First-principles data

MoNaCsCl6 in P312, trigonal by HSE12s (remark: another spin order may be lower) => total magnetic moment per formula unit 2.00 μB
Co2Sm3Ge7 in Cmmm, orthorhombic by DFT (r2SCAN) (remark: 4f moments left out) => total magnetic moment per formula unit 0.00 μB